Simulation summary

With HSE06, we obtain for orthorhombic Cd$_{2}$InKS$_{2}$Se$_{2}$ (No. 42) (remark: doubtful: it relaxed to a cell whose proportions differ from the given one's by over 8%) a cell volume (Z = 4) of 943.2 Å³. With SevenNet-l3i5 (machine-learned potential), we obtain for Hf2TaRu (P4/mmm) a unit cell volume of 75.36 Å³, a number of atoms in the cell of 4 and a volume per atom of 18.84 Å³. Calculations on anti-litharge copper(I) iodide with r²SCAN+D4 yield a conventional cell volume (4 atoms) of 106.1 Å³. Calculations on monoclinic Cd$_{6}$S$_{5}$Se (No. 12) with BEEF-vdW yield a unit cell volume of 522.1 Å³ and a number of formula units Z of 2. Calculations on tetragonal calcium titanate (No. 99) with PBE yield a volume of the unit cell (5 atoms) of 63.76 Å³. Calculations on monoclinic potassium hydrosulfide (No. 11) with PBEsol+D3 (remark: doubtful: it relaxed to a cell whose proportions differ from the given one's by over 8%) yield a volume of the conventional unit cell of 127.7 Å³ and a number of atoms in the cell of 6. Calculations on monoclinic As$_{2}$MnS$_{2}$Se$_{2}$ (No. 15) with r²SCAN+rVV10 yield a conventional cell volume (Z = 4) of 635.0 Å³ and a volume per atom of 22.68 Å³. With r2SCAN, we obtain for tetragonal IrK$_{3}$O$_{4}$ (No. 139) a unit cell volume (Z = 2) of 280.8 Å³ and a volume per atom of 17.55 Å³. With r²SCAN+rVV10, we obtain for cubic Ba$_{2}$O$_{6}$TaZn (No. 225) a conventional cell volume (Z = 4) of 536.8 Å³. Calculations on tetragonal Cs$_{2}$CuF$_{6}$Hg (No. 139) with r2SCAN yield a unit cell volume of 353.6 Å³, a number of formula units Z of 2 and a volume per atom of 17.68 Å³. With SG4, we obtain for cubic Ga$_{2}$IrLi (No. 225) a unit cell volume (16 atoms) of 217.4 Å³. With r2SCAN, we obtain for Li8HgCd3Cl16 (Pm) a volume of the unit cell of 594.2 Å³, a number of formula units Z of 1 and a volume per atom of 21.22 Å³.